Formula, Space group, Functional, Remark, Result
GaInTe₂, "P-6m2, No. 187", PET-OMat-S+D3(BJ) (machine-learned potential), -, volume of the unit cell 259.7 Å³; number of formula units Z 2
TiVO4, P2/c, r2SCAN+U, -, cell volume (Z = 2) 120.4 Å³
ScAsS₄, "P-1, No. 2", rVV10, -, unit cell volume 276.4 Å³; number of atoms in the cell 12; volume per atom 23.04 Å³
AlRh₂B₂, "I4/mmm, No. 139", GGA-PBEsol, -, conventional cell volume (Z = 2) 108.6 Å³; volume per atom 10.86 Å³
Zr₂MgKF₁₁, "Cm, No. 8", r²SCAN, -, unit cell volume (Z = 2) 430.8 Å³; volume per atom 14.36 Å³
VTiBa₂S₆, "P-3m1, No. 164", GGA-PBEsol, -, conventional cell volume 214.2 Å³; number of formula units Z 1
HgPb₄S₃Se₂, "R3m, No. 160", GGA-PBEsol, -, "unit cell volume (hexagonal axes, Z = 3) 766.8 Å³"
Pt₂TiSi₆, "P-3m1, No. 164", OFR2, -, volume of the conventional unit cell (9 atoms) 144.2 Å³; volume per atom 16.02 Å³
Sn2GePb, C2, GGA-PBE, -, volume of the conventional unit cell 280.1 Å³; number of formula units Z 2
Ir₃SrB₂, "P6/mmm, No. 191", LDA, -, unit-cell volume 79.70 Å³; number of formula units Z 1
Li2ClBr, P3m1, PET-MAD-S 1.6 (machine-learned potential), -, cell volume V 90.72 Å³; number of formula units Z 1; volume per atom 22.68 Å³
Ag₂MgGeSSe₃, "Cm, No. 8", MACE-MPA-0 (machine-learned potential), -, cell volume V (Z = 2) 413.6 Å³
Bi₅Y₆Te₇, "Pccm, No. 49", r2SCAN+rVV10, -, unit cell volume 1059 Å³; number of atoms in the cell 36
SnPbSbCl, "Amm2, No. 38", AM05, -, cell volume V (Z = 2) 240.3 Å³
Nb₂VGeSi₅, "I4mm, No. 107", PET-OMat-S (machine-learned potential), -, unit cell volume (Z = 2) 261.8 Å³
MgCdZn4O6, P3, HSE06, -, unit cell volume (Z = 1) 151.7 Å³
Nb3CN2, P-62m, r2SCAN+D3(BJ)-ATM, -, volume of the unit cell (Z = 1) 65.86 Å³
ZrTiFe2Ir2Ga2, P-4m2, rMS-RPBEl, -, unit-cell volume 112.2 Å³; number of formula units Z 1; volume per atom 14.03 Å³
Al₂TiMg₅, "C222, No. 21", optB86b-vdW, -, cell volume 314.8 Å³; number of formula units Z 2
TiNi2Al, Fm-3m, LDA, -, unit cell volume 192.1 Å³; number of atoms in the cell 16
α-manganese selenide, "Fm-3m, No. 225", PET-OMat-S (machine-learned potential), not the ground state, unit-cell volume 159.5 Å³; number of formula units Z 4; volume per atom 19.93 Å³
SnCl₂·2H₂O, "P2₁/c, No. 14", r2SCAN+rVV10, -, unit cell volume 513.7 Å³; number of formula units Z 4; volume per atom 14.27 Å³
GaAuBa, "P6₃/mmc, No. 194", r²SCAN, -, cell volume 171.2 Å³; number of formula units Z 2
Sb₄Br₃, "P-3, No. 147", r2SCAN+D4, -, unit cell volume 508.8 Å³; number of atoms in the cell 14